DFT results

SrCaHfSnO6 (space group F-43m); r2SCAN meta-GGA; density 6.42 g/cm³
RbCo5Ti5F36 (space group P-1); r2SCAN+U; density 2.34 g/cm³; energy above competing phases 26 meV/atom